First-principles data

We ran r2SCAN+rVV10 on 2L-BiOBr and found that its W$_{sep}$ is 0.308 J/m2, its k$_s$ is 25.3 GPa/nm and its interlayer distance between facing atomic planes is 2.599 Å. When Sr$_2$PbBiP in P2$_1$/m is calculated with r2SCAN+rVV10, the m$_h$* (∥ b) is 0.14 m₀, the m$_h$* (⊥ ab plane) is 0.59 m₀ and the effective mass of holes in the a direction is 1.2 m₀. When EuPaAs2 in R-3m is calculated with r2SCAN+rVV10, the free-carrier plasma frequency is 1.28 eV, the root-mean-square Fermi velocity is 1.36 ×10⁵ m/s, the ρλ is 44.8 ×10⁻¹⁶ Ω m², the ħω_p,min is 1.05 eV, the max. plasma freq. is 1.38 eV and the product of resistivity and electron mean free path along the most favourable axis is 38.9 ×10⁻¹⁶ Ω m². When Fe$_2$TaIn in Fm$\bar{3}$m is calculated with r²SCAN, the N_3d(E$_F$) of Fe in states/(eV·Fe atom) is 0.52, the N_5d(E$_F$) of Ta in states/(eV·Ta atom) is 0.18, the N_5s(E$_F$) of In in states/(eV·In atom) is 0.010 and the N_5p(E$_F$) of In in states/(eV·In atom) is 0.11.